Computed values

We ran r2SCAN on SrPtP (P-6m2, no. 187) and found that its modulus of rigidity is 41.0 GPa, its E-modulus is 107 GPa, its Poisson's ratio is 0.31, its D_calc is 7.89 g/cm³, its bulk modulus −V(∂P/∂V) is 88.3 GPa and its universal elastic anisotropy index is 0.34.

When Rh₃Cu (I4/mmm, no. 139) is calculated with r2SCAN, the modulus of rigidity is 112 GPa, the E-modulus is 291 GPa, the Poisson's ratio is 0.31, the D_calc is 11.7 g/cm³, the bulk modulus −V(∂P/∂V) is 249 GPa and the universal elastic anisotropy index is 0.50.

When MoTeS (P-3m1, no. 164) is calculated with r²SCAN+rVV10, the modulus of rigidity is 22 GPa and the E-modulus is 56 GPa.

We ran r2SCAN on CaPtSi₂ (Cmcm, no. 63) and found that its modulus of rigidity is 45.0 GPa, its E-modulus is 118 GPa, its Poisson's ratio is 0.32, its D_calc is 6.50 g/cm³, its bulk modulus −V(∂P/∂V) is 105 GPa and its universal elastic anisotropy index is 0.26.